HSE06 predicts that tetragonal Fe₃GaCd₂ (P4/mmm, #123) (remark: another spin order may be lower) has a magnetic moment per formula unit of 8.48 μB. r2SCAN gives monoclinic K₂Ni₂PuS₄ (C2/m, #12) a magnetic moment per formula unit of 0.00 μB. r2SCAN predicts that orthorhombic Ag₂CdGeSeS₃ (Pmn2₁, #31) has a magnetic moment per formula unit of 0.00 μB. r2SCAN+U predicts that NaCrSi2O6 (C2/c) has a magnetic moment per formula unit of 3.0 μB. r2SCAN gives cubic CdCr₂Te₄ (Fd3̄m, #227) a magnetic moment per formula unit of 6.00 μB. r2SCAN gives hexagonal Lu₃Rh₃As₂ (P6̄2m, #189) a magnetic moment per formula unit of 0.00 μB. r2SCAN+rVV10 predicts that AuOsBr6 (C2/m) has a magnetic moment per formula unit of 0.00 μB. r2SCANh gives MgGeP2 (I-42d) a magnetic moment per formula unit of 0.00 μB. LAK gives cubic Zn₃Si₇P₆ (I4̄3m, #217) a magnetic moment per formula unit of 0.00 μB. r2SCAN predicts that rutile CrO2 (P42/mnm) has a magnetic moment per formula unit of 2.00 μB. r2SCAN predicts that Fe5Ti3O12 (P1) has a magnetic moment per formula unit of 12.0 μB. r2SCAN gives MgMnAl (Imma) a magnetic moment per formula unit of 0.00 μB. r2SCAN predicts that rhombohedral LiBeN (R3̄m, #166) has a magnetic moment per formula unit of 0.00 μB. r2SCAN+rVV10 predicts that orthorhombic CsAg₂I₃ (Pnma, #62) has a magnetic moment per formula unit of 0.00 μB. r2SCAN gives tetragonal ZnAl₂SnN₄ (I4̄, #82) a magnetic moment per formula unit of 0.00 μB. r2SCAN gives rhombohedral Y₃Mg₂TiS₈ (R3̄m, #166) a magnetic moment per formula unit of 1.00 μB. WC gives tetragonal FeRh₂Zn (P4/mmm, #123) a magnetic moment per formula unit of 4.41 μB. HSE06 predicts that monoclinic MnCuSn₂S₆ (Pm, #6) (remark: another spin order may be lower) has a magnetic moment per formula unit of 4.4 μB. r2SCAN+rVV10 gives LiBa2Sb3 (I4mm) a magnetic moment per formula unit of 0.00 μB. r2SCAN gives CaGdO2 (R-3m) a magnetic moment per formula unit of 0.00 μB. PBEsol predicts that monoclinic MnPt₂Co₃ (C2/m, #12) (remark: another spin order may be lower) has a magnetic moment per formula unit of 8.32 μB. r2SCAN predicts that tetragonal U₂PN₂ (I4/mmm, #139) (remark: another spin order may be lower) has a magnetic moment per formula unit of 3.0 μB. PBE+U gives monoclinic Sr₃CoTa₂O₉ (C2, #5) (remark: another spin order may be lower) a magnetic moment per formula unit of 3.0 μB. r2SCAN predicts that trigonal KPuTiO₆ (P3̄1c, #163) has a magnetic moment per formula unit of 0.00 μB.